MoCoS2Se2 (No. 8) by DFT (LDA) -> cell volume (12 atoms) 207.1 Å³
LuSbO4 (No. 14) by DFT-r2SCAN -> volume of the unit cell 291.4 Å³, number of atoms in the cell 24, volume per atom 12.14 Å³